Task: estimate the r²SCAN+rVV10 result for AgGaSnS4 in I-4, No. 82.
Answer: elastic constant C11 52.1 GPa, elastic constant C12 23.1 GPa, elastic constant C13 35.5 GPa, elastic constant C33 53.9 GPa, elastic constant C44 25.6 GPa and elastic constant C66 20.8 GPa

Q: What does DFT-r2SCAN give for barium bismuthate in C2/m, No. 12?
A: The elastic constant C44 is 54.4 GPa, the elastic constant C55 is 38.4 GPa, the elastic constant C66 is 36.2 GPa, the elastic constant C15 is 9.3 GPa, the elastic constant C25 is 5.0 GPa and the elastic constant C35 is 2.4 GPa.

Q: What does DFT-r2SCAN give for NdCuS2 in P21/c, No. 14?
A: The elastic constant C11 is 110 GPa, the elastic constant C12 is 57.7 GPa, the elastic constant C13 is 55.6 GPa, the elastic constant C22 is 164 GPa, the elastic constant C23 is 52.2 GPa and the elastic constant C33 is 129 GPa.

Q: What does DFT-r2SCAN give for gordonite (MgAl2(PO4)2(OH)2·8H2O)?
A: The elastic constant C45 is -1.7 GPa, the elastic constant C46 is 1.9 GPa and the elastic constant C56 is -1.0 GPa.

Task: estimate the r²SCAN+U result for MgMnV5O12 in P1.
Answer: elastic constant C45 -7.0 GPa, elastic constant C46 -8.0 GPa and elastic constant C56 0.6 GPa

Q: What does r²SCAN+U+rVV10 give for CH10Cl3MnNO2 in P21/c, No. 14?
A: The elastic constant C46 is -1.1 GPa.

Q: What does r²SCAN+rVV10 give for Y(OH)2I in P21/m, No. 11?
A: The elastic constant C44 is 24.2 GPa, the elastic constant C55 is 17.9 GPa, the elastic constant C66 is 40.3 GPa, the elastic constant C15 is -17.4 GPa, the elastic constant C25 is 2.5 GPa and the elastic constant C35 is -5.9 GPa.

Task: estimate the DFT-r2SCAN result for ZnInGa in P4/nmm, No. 129.
Answer: elastic constant C11 79.4 GPa, elastic constant C12 42.0 GPa, elastic constant C13 43.8 GPa, elastic constant C33 83.5 GPa, elastic constant C44 9.9 GPa and elastic constant C66 8.7 GPa

Task: estimate the DFT-r2SCAN result for MgRhAs in P-62m.
Answer: elastic constant C11 226 GPa, elastic constant C12 94.7 GPa, elastic constant C13 85.2 GPa, elastic constant C33 209 GPa and elastic constant C44 21.0 GPa

Q: What does DFT-r2SCAN give for SmAlGe in I41md, No. 109?
A: The elastic constant C11 is 137 GPa, the elastic constant C12 is 49.3 GPa, the elastic constant C13 is 54.1 GPa, the elastic constant C33 is 188 GPa, the elastic constant C44 is 61.7 GPa and the elastic constant C66 is 71.5 GPa.

Q: What does r²SCAN+U give for CuFe3(PO4)4 in Pm, No. 6?
A: The elastic constant C11 is 104 GPa, the elastic constant C12 is 1.8 GPa, the elastic constant C13 is 32.9 GPa, the elastic constant C22 is 199 GPa, the elastic constant C23 is 5.1 GPa and the elastic constant C33 is 136 GPa.

Task: estimate the r²SCAN+rVV10 result for AuSbTe4 in C2/m, No. 12.
Answer: elastic constant C11 60.7 GPa, elastic constant C12 35.7 GPa, elastic constant C13 9.2 GPa, elastic constant C22 91.1 GPa, elastic constant C23 17.3 GPa and elastic constant C33 38.1 GPa

Q: What does DFT-r2SCAN give for La6MoO12 in R-3, No. 148?
A: The elastic constant C11 is 203 GPa, the elastic constant C12 is 105 GPa, the elastic constant C13 is 86.6 GPa, the elastic constant C33 is 212 GPa, the elastic constant C44 is 53.8 GPa and the elastic constant C14 is -0.2 GPa.

Q: What does DFT-r2SCAN give for Sc8MnZn2 in C2/m, No. 12?
A: The elastic constant C11 is 105 GPa, the elastic constant C12 is 36.0 GPa, the elastic constant C13 is 43.0 GPa, the elastic constant C22 is 118 GPa, the elastic constant C23 is 45.5 GPa and the elastic constant C33 is 91.4 GPa.

Q: What does DFT-r2SCAN give for ZnGaAlO4 in Imma?
A: The elastic constant C11 is 351 GPa, the elastic constant C12 is 91.4 GPa, the elastic constant C13 is 155 GPa, the elastic constant C22 is 365 GPa, the elastic constant C23 is 171 GPa and the elastic constant C33 is 289 GPa.

Task: estimate the r²SCAN+rVV10 result for RbAuI6 in P-1.
Answer: elastic constant C44 6.6 GPa, elastic constant C55 10.3 GPa, elastic constant C66 8.3 GPa, elastic constant C14 1.6 GPa, elastic constant C15 1.9 GPa and elastic constant C16 1.2 GPa

Task: estimate the DFT-r2SCAN result for Y4Ni13C4 in Cmmm, No. 65.
Answer: elastic constant C44 59.6 GPa, elastic constant C55 56.0 GPa and elastic constant C66 82.2 GPa

Q: What does DFT-r2SCAN give for SrZn2GaSi in Imm2, No. 44?
A: The elastic constant C11 is 113 GPa, the elastic constant C12 is 38.3 GPa, the elastic constant C13 is 37.6 GPa, the elastic constant C22 is 109 GPa, the elastic constant C23 is 33.8 GPa and the elastic constant C33 is 135 GPa.

Q: What does DFT-r2SCAN give for ZnRuTeO6 in P42nm, No. 102?
A: The elastic constant C11 is 260 GPa, the elastic constant C12 is 174 GPa, the elastic constant C13 is 147 GPa, the elastic constant C33 is 425 GPa, the elastic constant C44 is 102 GPa and the elastic constant C66 is 182 GPa.

Task: estimate the r²SCAN+rVV10 result for CrSbTe3 in Pnma, No. 62.
Answer: elastic constant C44 14.6 GPa, elastic constant C55 18.4 GPa and elastic constant C66 31.9 GPa

Task: estimate the DFT-r2SCAN result for MgP2 in Cmce, No. 64.
Answer: elastic constant C11 147 GPa, elastic constant C12 33.2 GPa, elastic constant C13 42.3 GPa, elastic constant C22 110 GPa, elastic constant C23 37.4 GPa and elastic constant C33 133 GPa

Task: estimate the r²SCAN+U result for Cs2U3TaO12 in C2/m.
Answer: elastic constant C11 177 GPa, elastic constant C12 50.9 GPa, elastic constant C13 48.8 GPa, elastic constant C22 149 GPa, elastic constant C23 47.8 GPa and elastic constant C33 140 GPa

Task: estimate the DFT-r2SCAN result for Ca3Mg11 in Immm.
Answer: elastic constant C11 57.9 GPa, elastic constant C12 23.2 GPa, elastic constant C13 19.2 GPa, elastic constant C22 35.6 GPa, elastic constant C23 29.3 GPa and elastic constant C33 41.4 GPa

Q: What does r²SCAN+rVV10 give for PtAsSe4 in C2/m, No. 12?
A: The elastic constant C46 is -9.1 GPa.

Q: What does r²SCAN+rVV10 give for BaGeS3 in P21/c, No. 14?
A: The elastic constant C46 is 0.8 GPa.

Q: What does DFT-r2SCAN give for LaPd2O4 in I41/a, No. 88?
A: The elastic constant C16 is 31.2 GPa.

Q: What does DFT-r2SCAN give for Mg2ZnGa3 in Cm, No. 8?
A: The elastic constant C11 is 97.9 GPa, the elastic constant C12 is 41.7 GPa, the elastic constant C13 is 37.5 GPa, the elastic constant C22 is 115 GPa, the elastic constant C23 is 30.4 GPa and the elastic constant C33 is 137 GPa.

Task: estimate the DFT-r2SCAN result for PtRhF6 in P-1, No. 2.
Answer: elastic constant C24 -20.0 GPa, elastic constant C25 6.4 GPa, elastic constant C26 -3.7 GPa, elastic constant C34 7.7 GPa, elastic constant C35 -6.5 GPa and elastic constant C36 -4.4 GPa

Q: What does DFT-r2SCAN give for Co3Zn2 in R-3m?
A: The elastic constant C11 is 300 GPa, the elastic constant C12 is 109 GPa, the elastic constant C13 is 89.6 GPa, the elastic constant C33 is 285 GPa, the elastic constant C44 is 53.4 GPa and the elastic constant C14 is -36.8 GPa.

Q: What does DFT-r2SCAN give for La3Ni2Ge4 in C2/m, No. 12?
A: The elastic constant C46 is 4.1 GPa.

Q: What does DFT-r2SCAN give for CuAuGe in P4/nmm, No. 129?
A: The elastic constant C11 is 128 GPa, the elastic constant C12 is 99.4 GPa, the elastic constant C13 is 95.5 GPa, the elastic constant C33 is 193 GPa, the elastic constant C44 is 10.3 GPa and the elastic constant C66 is 24.6 GPa.

Q: What does r²SCAN+U give for Ca2GaMoO6 in P21/c?
A: The elastic constant C11 is 276 GPa, the elastic constant C12 is 131 GPa, the elastic constant C13 is 118 GPa, the elastic constant C22 is 286 GPa, the elastic constant C23 is 129 GPa and the elastic constant C33 is 301 GPa.